Simulation summary

When Au3 Bi4 La3 (space group I-43d, no. 220) is calculated with r²SCAN+rVV10, the entropy of lattice vibrations at 50 K is 97 J/(mol K), the entropy of lattice vibrations at 100 K is 228 J/(mol K), the entropy of lattice vibrations at 200 K is 388 J/(mol K), the entropy of lattice vibrations at 298 K is 485 J/(mol K), the entropy of lattice vibrations at 600 K is 658 J/(mol K) and the entropy of lattice vibrations at 1000 K is 785 J/(mol K).
We ran r²SCAN on ScCoIrSn (space group F-43m) and found that its energy above hull (E_hull) is 42 meV/atom, its cohesive energy of the solid is 5.39 eV per atom, its electronic DOS g(EF) is 0.27 per eV per atom, its band-structure Sommerfeld coefficient γ_band is 2.52 mJ/(mol K²), its mass per unit volume is 10.73 g cm⁻³ and its E_form (SOC) is -0.591 eV per atom.
We ran r²SCAN on ScHfRhZn (space group P4mm) and found that its energy above hull (E_hull) is 33 meV/atom, its cohesive energy of the solid is 4.97 eV per atom, its electronic DOS g(EF) is 0.75 per eV per atom, its band-structure Sommerfeld coefficient γ_band is 7.04 mJ/(mol K²), its mass per unit volume is 9.26 g cm⁻³ and its E_form (SOC) is -0.645 eV per atom.
When Ag3 Co4 Ru1 (space group P1, no. 1) is calculated with PBEsol+DMFT, the electronic specific heat coefficient is 124.32 mJ/(mol K²).
We ran r²SCAN+rVV10, harmonic on Ga2 Se5 (space group P21212, no. 18) and found that its ratio of upper to lower edge energy of the lowest-energy phonon gap with the r2SCAN meta-GGA (taken as 1 if gapless) is 1.19, its E_ZPE (r2SCAN) is 28.3 meV/atom and its phonon entropy at 298 K calculated with r2SCAN is 260.4 J/(mol K).
We ran PBEsol+DMFT on Co3 P1 Rh1 (space group Pm-3m, no. 221) and found that its electronic specific heat coefficient is 75.60 mJ/(mol K²).
When As3 Mg2 P1 Si2 (space group C2, no. 5) is calculated with GGA-PBEsol, the average linear thermal expansion coefficient at room temperature is 2.600 10⁻⁶/K, the thermodynamic Grüneisen parameter γth at room temperature is 0.313, the heat capacity at room temperature under constant pressure is 175.44 J/(mol K) and the standard entropy at 298.15 K is 224.40 J/(mol K).
We ran r²SCAN, harmonic on C1 Mg32 Si15 (space group Im-3m, no. 229) (element: C) and found that its ratio of upper to lower edge energy of the lowest-energy phonon gap with the r2SCAN meta-GGA (taken as 1 if gapless) is 1, its E_ZPE (r2SCAN) is 43.4 meV/atom, its phonon entropy at 298 K calculated with r2SCAN is 1195 J/(mol K), its carbon phonon band centre ωav (r2SCAN) is 275 cm⁻¹, its mean force constant of C (r2SCAN) is 56 N/m and its one-dimensional root-mean-square displacement of carbon at 0 K from r2SCAN is 0.0741 Å.
We ran r²SCAN, quasi-harmonic to first order, at constant pressure, with the electrons' part, if any on Co2 Ga1 Zr2 (space group Immm, no. 71) and found that its r2SCAN-calculated heat capacity Cp at room temperature is 122.0 J/(mol K).
We ran r²SCAN on P1 Sn3 Zr5 (space group P63/mcm, no. 193) and found that its CV,m at 50 K is 63.0 J/(mol K), its CV,m at 100 K is 144.0 J/(mol K), its CV,m at 200 K is 197.1 J/(mol K), its CV,m at 298 K is 211.5 J/(mol K), its CV,m at 600 K is 221.4 J/(mol K) and its CV,m at 1000 K is 223.2 J/(mol K).
We ran r²SCAN on Cu5 P1 (space group C2/m, no. 12) and found that its energy above hull (E_hull) is 105 meV/atom, its cohesive energy of the solid is 3.77 eV per atom, its electronic DOS g(EF) is 0.32 per eV per atom, its band-structure Sommerfeld coefficient γ_band is 4.56 mJ/(mol K²) and its mass per unit volume is 8.27 g cm⁻³.
When Ca2 La1 Pt1 (space group Cmcm, no. 63) is calculated with r²SCAN, the energy above hull (E_hull) is 40 meV/atom, the cohesive energy of the solid is 4.08 eV per atom, the electronic DOS g(EF) is 0.93 per eV per atom, the band-structure Sommerfeld coefficient γ_band is 8.76 mJ/(mol K²), the mass per unit volume is 5.35 g cm⁻³ and the E_form (SOC) is -0.619 eV per atom.
When As1 Se2 Zr2 (space group R-3m, no. 166) is calculated with r²SCAN+rVV10, the energy above hull (E_hull) is 19 meV/atom, the cohesive energy of the solid is 5.55 eV per atom, the electronic DOS g(EF) is 0.35 per eV per atom, the band-structure Sommerfeld coefficient γ_band is 4.05 mJ/(mol K²) and the mass per unit volume is 5.92 g cm⁻³.
We ran r²SCAN+U on ZnMoF6 (space group R-3) and found that its CV,m at 50 K is 36.8 J/(mol K), its CV,m at 100 K is 89.6 J/(mol K), its CV,m at 200 K is 145.6 J/(mol K), its CV,m at 298 K is 169.6 J/(mol K), its CV,m at 600 K is 190.4 J/(mol K) and its CV,m at 1000 K is 196.0 J/(mol K).
When Al1 La6 Mg22 (space group Fm-3m, no. 225) is calculated with r²SCAN, the energy above hull (E_hull) is 49 meV/atom, the cohesive energy of the solid is 2.34 eV per atom, the electronic DOS g(EF) is 0.84 per eV per atom, the band-structure Sommerfeld coefficient γ_band is 57.7 mJ/(mol K²) and the mass per unit volume is 3.03 g cm⁻³.
When ordered Sr1.5Ca1.5Au2 (space group Amm2, no. 38) is calculated with r²SCAN, the energy above hull (E_hull) is 23 meV/atom, the cohesive energy of the solid is 3.24 eV per atom, the electronic DOS g(EF) is 0.70 per eV per atom, the band-structure Sommerfeld coefficient γ_band is 8.20 mJ/(mol K²), the mass per unit volume is 6.54 g cm⁻³ and the E_form (SOC) is -0.709 eV per atom.
When Ba3 Cr2 Nb1 O9 (space group P-3m1, no. 164) is calculated with r²SCAN+U, the energy above hull (E_hull) is 46 meV/atom, the electronic DOS g(EF) is 0.10 per eV per atom, the band-structure Sommerfeld coefficient γ_band is 3.6 mJ/(mol K²) and the mass per unit volume is 6.55 g cm⁻³.
When Hf1 Mn1 Zn17 (space group R3m, no. 160) is calculated with r²SCAN, the energy above hull (E_hull) is 37 meV/atom, the cohesive energy of the solid is 1.88 eV per atom, the electronic DOS g(EF) is 0.22 per eV per atom, the band-structure Sommerfeld coefficient γ_band is 9.9 mJ/(mol K²), the mass per unit volume is 7.97 g cm⁻³ and the E_form (SOC) is -0.056 eV per atom.
We ran r²SCAN+rVV10 on Al2 Mg2 Se3 Te2 (space group P-3m1, no. 164) and found that its CV,m at 50 K is 73.8 J/(mol K), its CV,m at 100 K is 138.6 J/(mol K), its CV,m at 200 K is 190.8 J/(mol K), its CV,m at 298 K is 207.9 J/(mol K), its CV,m at 600 K is 219.6 J/(mol K) and its CV,m at 1000 K is 223.2 J/(mol K).
When galena (PbS) (space group Fm-3m) is calculated with LDA, the average linear thermal expansion coefficient at room temperature is 18.73 10⁻⁶/K, the thermodynamic Grüneisen parameter γth at room temperature is 2.147, the heat capacity at room temperature under constant pressure is 49.96 J/(mol K) and the standard entropy at 298.15 K is 87.64 J/(mol K). As measured, it has a linear thermal expansion coefficient of 19 10⁻⁶/K (galena, 300 K), a Grüneisen parameter of 2 (NaCl type), a heat capacity of 49.5 J/(mol K) (298 K) and a standard entropy of 91.3 J/(mol K) (cubic, 298 K).
When W0.53Zr0.28Al0.14Cu0.05 glass is calculated with r²SCAN (remark: a learned potential made the glass), the lattice vibrational entropy at room temperature is 4.29 k_B per atom and the ZPE is 29.6 meV/atom.
We ran r²SCAN+rVV10 on amorphous Sn40Ga36Al24 oxide (remark: a learned potential made the glass) and found that its lattice vibrational entropy at room temperature is 2.14 k_B per atom and its ZPE is 74.7 meV/atom.
We ran PBEsol+DMFT on B6 Hf1 Nb1 Sc1 (space group P-6m2, no. 187) and found that its electronic specific heat coefficient is 2.232 mJ/(mol K²).
We ran PBEsol+DMFT on In2 O2 Sn1 Ti5 (space group I4/mmm, no. 139) and found that its electronic specific heat coefficient is 23.66 mJ/(mol K²).
We ran r²SCAN on Ga4 La2 Mg1 Zn3 (space group P-4m2, no. 115) and found that its energy above hull (E_hull) is 23 meV/atom, its cohesive energy of the solid is 3.08 eV per atom, its electronic DOS g(EF) is 0.31 per eV per atom, its band-structure Sommerfeld coefficient γ_band is 7.2 mJ/(mol K²) and its mass per unit volume is 6.37 g cm⁻³.
When Ag1 Ga1 Ge1 Se4 (space group I-4, no. 82) is calculated with r²SCAN+rVV10, the CV,m at 50 K is 66.5 J/(mol K), the CV,m at 100 K is 118.3 J/(mol K), the CV,m at 200 K is 155.4 J/(mol K), the CV,m at 298 K is 165.2 J/(mol K), the CV,m at 600 K is 172.2 J/(mol K) and the CV,m at 1000 K is 173.6 J/(mol K).
When Cu6 Hf2 Zr1 (space group P6/mmm, no. 191) is calculated with r²SCAN, the energy above hull (E_hull) is 39 meV/atom, the cohesive energy of the solid is 4.79 eV per atom, the electronic DOS g(EF) is 0.40 per eV per atom, the band-structure Sommerfeld coefficient γ_band is 8.46 mJ/(mol K²), the mass per unit volume is 10.28 g cm⁻³ and the E_form (SOC) is -0.144 eV per atom.
When In1 La2 Pd3 Zn4 (space group P-4m2, no. 115) is calculated with r²SCAN, the energy above hull (E_hull) is 56 meV/atom, the cohesive energy of the solid is 3.47 eV per atom, the electronic DOS g(EF) is 0.58 per eV per atom, the band-structure Sommerfeld coefficient γ_band is 13.7 mJ/(mol K²) and the mass per unit volume is 8.05 g cm⁻³.
We ran r²SCAN+rVV10 on Cd1 Cs1 Se3 Tb1 (space group Cmcm, no. 63) and found that its entropy of lattice vibrations at 50 K is 50.4 J/(mol K), its entropy of lattice vibrations at 100 K is 118.2 J/(mol K), its entropy of lattice vibrations at 200 K is 209.4 J/(mol K), its entropy of lattice vibrations at 298 K is 266.4 J/(mol K), its entropy of lattice vibrations at 600 K is 369.6 J/(mol K) and its entropy of lattice vibrations at 1000 K is 445.8 J/(mol K).
When As1 P1 (space group R-3m, no. 166) is calculated with r²SCAN+rVV10, the energy above hull (E_hull) is 47 meV/atom, the cohesive energy of the solid is 3.26 eV per atom, the electronic DOS g(EF) is 0.11 per eV per atom, the band-structure Sommerfeld coefficient γ_band is 0.52 mJ/(mol K²) and the mass per unit volume is 4.31 g cm⁻³.
We ran r²SCAN+rVV10 on amorphous Hf0.39Al0.32Zr0.29O1.84 (remark: a learned potential made the glass) and found that its lattice vibrational entropy at room temperature is 2.14 k_B per atom and its ZPE is 74.5 meV/atom.
When Ge2 Pd1 (space group Pnnm, no. 58) is calculated with r²SCAN, harmonic, the ratio of upper to lower edge energy of the lowest-energy phonon gap with the r2SCAN meta-GGA (taken as 1 if gapless) is 1, the E_ZPE (r2SCAN) is 27.5 meV/atom and the phonon entropy at 298 K calculated with r2SCAN is 108.0 J/(mol K).